| Formula | Symmetry | Functional | Result |
|---|---|---|---|
| CrFeSi2 | P2_1 | r2SCAN | mean Bader charge (Cr) 0.50 e; mean Bader charge (Fe) -0.27 e; mean Bader charge (Si) -0.11 e |
| In3WO7 | P1 | r²SCAN+U | mean Bader charge (In) 1.99 e; mean Bader charge (W) 2.92 e; mean Bader charge (O) -1.27 e |